First-principles data

When Ca2NBr (R-3m) is calculated with HSE06, the calculated energy gap is 3.52 eV.
We ran r2SCAN shifted to the HSE06 gap on beryllium indium aluminum sulfide (BeInAlS4) (I-4) and found that its optical absorption edge at 1 μm⁻¹ (direct transitions only) is 3.48 eV, its calculated absorption onset relative to the band gap is 0.05 eV, its optical absorption edge at 10 μm⁻¹ (direct transitions only) is 4.22 eV, its α at 589 nm (direct transitions only) is 0.00 per μm and its ideal solar cell efficiency η (thickness L = 0.5 μm, direct absorption) is 1.3 %.
We ran r2SCAN on the (101) surface of SrCd2 (Imma) (ending in 2 Cd over Sr) and found that its Cd surface-atom displacement along the outward normal, referenced to the slab center is -0.07 angstrom.
We ran r2SCAN on Ti3Fe3BeSi2 (P-62m) and found that its volume is 12.7 Å^3/atom.
When a (110) slab of SrMg3La2 intermetallic (P4/mmm) (11.3 Å thick layer) is calculated with PET-OMat-S (machine-learned potential), the surface energy γ is 0.57 J/m².
When Zr3Ni2Si3 (Cmcm) is calculated with r2SCAN, the average interband ε₂ between 800 and 2500 nm is 28.
When a (001) film of TaMoB (about 8 Å thick (on the ordered crystal's own axes), with Ni for the outermost Mo) is calculated with PBEsol, the vacuum work function is 4.54 eV.
When a tantalum-for-niobium substitution (Ta(Nb)) (site 2 of 5) in Nb14MoIn intermetallic (P4/mmm) (substitution level 1/28) is calculated with HSE06, the density of states within about 0.4 eV of the Fermi energy is 0.841 states/eV per atom.
When gold vanadium oxide (AuV3O9) (C2/c) is calculated with r2SCAN, the hole effective mass at 11 degrees from the direction perpendicular to the bc plane is 0.76 m_e and the effective mass of holes in the b direction is 16 m_e.
We ran HSE06 on VCo intermetallic (Pm-3m) (in the VRu lattice) and found that its net magnetic moment μ is 1.01 μ_B/atom.
We ran PBEsol on CaGeTe2 (P4/mmm) (remark: doubtful) and found that its calculated E_g (direct) is 0.729 eV.
When ZnPbHg6Te8 (Pm) is calculated with r2SCAN (remark: doubtful: it includes the strain energy of another functional's geometry), the ΔH_f is -0.24 eV per atom.